Simulation summary

We ran GGA-PBEsol on D022 vanadium trialuminide (-1.6% axial strain in the [100] direction) and found that its lowest zone-centre optic mode frequency (negative when imaginary) is 222.4 cm-1. We ran LDA on cubic MgLuYAl (F-43m, No. 216) and found that its lowest zone-centre optic mode frequency (negative when imaginary) is 134.2 cm-1. We ran HISS on tetragonal BaScSiF (P4/nmm, No. 129) (+0.75% biaxial strain parallel to (100)) and found that its lowest zone-centre optic mode frequency (negative when imaginary) is 58.63 cm-1. When tetragonal MgPt2In (I4/mmm, No. 139) (-3% biaxial strain parallel to (001)) is calculated with GGA-PBEsol, the lowest zone-centre optic mode frequency (negative when imaginary) is 88.24 cm-1. We ran HSE06 on LuCuGe (P63mc) and found that its lowest zone-centre optic mode frequency (negative when imaginary) is 97.59 cm-1. We ran GGA-PBEsol on tetragonal ordered SnS0.5Se0.5 (I41/amd, No. 141) (at 2 GPa) (remark: doubtful: differences from other cells or methods may come from unequal k-meshes, smearings or other settings) and found that its lowest zone-centre optic mode frequency (negative when imaginary) is 32.02 cm-1. We ran r²SCAN on tetragonal VMn2 (I4/mmm, No. 139) and found that its lowest zone-centre optic mode frequency (negative when imaginary) is 192.6 cm-1. We ran MACE-MPA-0 (machine-learned potential) on rhombohedral InAlPSb (R3m, No. 160) (+2.4% axial strain in the [1-100] direction) and found that its lowest zone-centre optic mode frequency (negative when imaginary) is 32.06 cm-1. We ran r²SCAN on orthorhombic SrSnO3 (strontium stannate) (Cmcm, No. 63) (uniaxially strained by +1.6% along [100], zero transverse strain) and found that its lowest zone-centre optic mode frequency (negative when imaginary) is 91.45 cm-1, its orientationally averaged electronic relative permittivity εr,∞ is 3.979 and its directionally averaged long-wavelength refractive index is 1.995. When La4CuIn3 (Pmm2) is calculated with r²SCAN, the lowest zone-centre optic mode frequency (negative when imaginary) is 26.34 cm-1. We ran MEAM (force field) on hcp iridium (P63/mmc, No. 194) (+1.2% biaxial strain parallel to (11-20)) and found that its lowest zone-centre optic mode frequency (negative when imaginary) is 138.6 cm-1. We ran HISS on R-niobium(V) oxide (-2% axial strain in the [001] direction) and found that its lowest zone-centre optic mode frequency (negative when imaginary) is 124.0 cm-1. When rhombohedral ordered Si0.1Ge0.9 (R3m, No. 160) is calculated with MACE-MPA-0 (machine-learned potential), the lowest zone-centre optic mode frequency (negative when imaginary) is 49.03 cm-1. When cubic Ti3Pt (Pm-3n, No. 223) (+1% biaxial strain parallel to (111)) is calculated with MEAM (force field), the lowest zone-centre optic mode frequency (negative when imaginary) is 102.7 cm-1. We ran GGA-PBEsol on SiSn (P3m1) and found that its lowest zone-centre optic mode frequency (negative when imaginary) is 39.64 cm-1. We ran HSE06 on Ti2InN (R-3m) and found that its lowest zone-centre optic mode frequency (negative when imaginary) is 106.0 cm-1.